Simulation summary

crystal  symmetry  theory  band gap Eg neglecting spin-orbit coupling (r2SCAN) [eV]
aluminum tantalate (AlTaO4)  P21/c  r2SCAN  2.93
Rb2GaF5  P4/mmm  r2SCAN  6.66
LuAsO4  I41/amd  r2SCAN  4.71
TlPt2S3  P-3m1  r2SCAN  1.14
ZnSnP2O7  P-1  r2SCAN  3.45